First-principles data

r2SCAN+rVV10 predicts that the LaTe2 (100) surface [#129] (terminated by half a layer of LaTe2, with LaTe2 beneath) has a γ_surf of 0.74 J m-2. r2SCAN+U predicts that CoO6TeZn2 [#15] (at 600 kelvin) has a Λ_median of heat-carrying phonons of 49 nm, a median vg of heat-carrying phonons of 3.0 km s⁻¹ and a median heat-carrier lifetime of 13 ps. r2SCAN meta-GGA predicts that BaCrTeO6 [C2] (at 300 K) has an a-axis lattice thermal conductivity of a single 100 nm grain of 3.1 W/m·K, a κL ∥ b (within one 100 nm grain) of 3.1 W/m·K and a lattice thermal conductivity κL of an individual 100 nm crystallite along the c axis of 1.6 W/m·K. r2SCAN meta-GGA gives Cu2LaZn10 [#69] a spectral reflectance R(λ) at 450 nm of 70 %, a spectral reflectance R(λ) at 550 nm of 71 %, a spectral reflectance R(λ) at 633 nm of 68 % and a spectral reflectance R(λ) at 650 nm of 68 %. r2SCAN meta-GGA predicts that a complex of a substitutional S impurity at the O site and a substitutional N impurity at the O site in wurtzite OZn [#186] (remark: N_O–S_O can rearrange into a lower defect) has an Eb for (N_O-S_O)[+1] from N_O[+1] + S_O[0] (positive = bound) of 0.18 eV, an Eb for (N_O-S_O)[0] from N_O[0] + S_O[0] (positive = bound) of 0.19 eV and an Eb for (N_O-S_O)[-1] from N_O[-1] + S_O[0] (positive = bound) of 0.00 eV. r2SCAN meta-GGA predicts that PtAgSb [F-43m] has a D(EF) with spin-orbit interaction of 0.47 per eV per atom. r2SCAN shifted to the HSE06 gap + SOC predicts that I4O20Rb2U3 [#2] has a zero-frequency electronic refractive index of 1.89, a high-frequency dielectric constant ε∞ of 3.58, a n at 589 nm of 1.94, a Δn(λ → ∞) of 0.147, a Δn(589 nm) of 0.161 and an Abbe coefficient of 27. r2SCAN meta-GGA predicts that Au3Ca2Ge [#25] has a calculated VBM–CBM gap of 0.00 eV. r2SCAN meta-GGA predicts that AgCu3 [#123] has an Im ε_inter at ħω = 3 eV of 5.9 and an Im ε_inter at ħω = 5 eV of 5.6. r2SCAN+U+rVV10 predicts that Br6MnScTl [#163] has an electron density-of-states effective mass of 6.6 m₀, a conduction-band effective DOS at room temperature of 4.2e+20 cm^-3, an E(next same-spin CB) − E(lowest CB) of 0.01 eV, an effective mass of a hole (m*h) of 1.9 m₀, a hole DOS mass mdh of 2.4 m₀ and a valence-band effective DOS at room temperature of 9.6e+19 cm^-3. r2SCAN meta-GGA predicts that Ba2Ga4Se3Te5 [#6] has a largest normal-mode wavenumber at the simulation cell's Brillouin-zone center of 260.5 cm^-1 and a formation energy referenced to the Cccm phases of BaGa2Te4 and BaGa2Se4 of 13.60 meV per atom. r2SCAN+rVV10 gives Ba6Bi2AsP [P21/c] a main component Vzz of the EFG tensor at Bi of -12.3 ×10²¹ V/m², an asymmetry parameter η of the Bi EFG tensor of 0.20, an absolute value of the nuclear quadrupole coupling constant of bismuth of 125 MHz, a maximum bismuth nuclear quadrupole resonance (NQR) frequency of 20.8 MHz, a main component Vzz of the EFG tensor at As of 3.54 ×10²¹ V/m² and an asymmetry parameter η of the As EFG tensor of 0.52. r2SCAN+rVV10 with HSE06 band edges predicts that antisite Bi on the Sc sublattice in BiS3Sc [#11] (optimal growth conditions for forming the defect) (remark: further charges may be stable) has a defect formation energy E^f for a mid-gap Fermi level of 0.24 eV. DD-r2SCANH gives La2MgO5Pb [#71] (in the BaMgLa2O5 lattice) a calculated VBM–CBM gap of 3.13 eV. r2SCAN meta-GGA predicts that As2TeSe2 [Pmn21] has a theoretical density of 4.47 g/cm^3, an E_compound − E_competing phases of 7 meV per atom and an atomization energy per atom of 2.70 eV/atom. r2SCAN+U predicts that FeO4V [#74] has a main component Vzz of the EFG tensor at Fe of 4.02 ×10²¹ V/m², an asymmetry parameter η of the Fe EFG tensor of 0.86, a main component Vzz of the EFG tensor at V of -8.01 ×10²¹ V/m², an asymmetry parameter η of the V EFG tensor of 0.53, an absolute value of the nuclear quadrupole coupling constant of vanadium of 10.1 MHz and a maximum vanadium nuclear quadrupole resonance (NQR) frequency of 2.10 MHz.